First-principles data

Crystal & Symmetry & Theory & E_ads(C) from an ML potential on its own relaxed geometry without DFT relaxation [eV] & E_ads(O) from an ML potential on its own relaxed geometry without DFT relaxation [eV] & ΔΔE_ads(C − O) with both relaxation and energies from a machine-learning interatomic potential and no DFT relaxation [eV] \\
\hline
Fe3Si(114) surface & I4/mmm & learned potential, on a structure that it relaxed and DFT didn't & 2.29 & -0.50 & 2.78 \\